First-principles data

Compound  Symmetry  Theory  Fröhlich electron–LO-phonon coupling constant α for the conduction band  Fröhlich hole–LO-phonon coupling constant α  Hole Fröhlich polaron binding energy E_pol [meV]  Clamped-ion dielectric constant ε_∞ for polaron modeling  Static relative permittivity ε_s entering the polaron model  Mean LO-phonon energy E_LO [meV]
TiCaLi₂O₄  I4̄2m  r2SCAN  5.90  5.12  408.9  3.52  10.5  73